DFT results

ScGe2SbSe4S (Cm) by LDA (remark: doubtful: it includes the strain energy of another functional's geometry) => energy of mixing from ScGe2SbSe5 and ScGe2SbS5 in the Cm structure 2.930 meV/atom